compound; space group; functional; linear specific heat coefficient γ [mJ/(mol K²)]
Co₂Al₂Sn; P-3m1; PBEsol+DMFT; 10.335